formula  symmetry  case  theory  refractive index at 589 nm with excitons  expt.
Mg2RuH6  Fm-3m  -  HSE06+BSE  2.408  -
aluminium nitride (AlN)  F-43m, #216  +2.25% shear, axes [110] and [001]  G0W0+BSE  2.234  unstrained AlN (wurtzite, P63mc): refractive index 2.15 (300 K, infrared)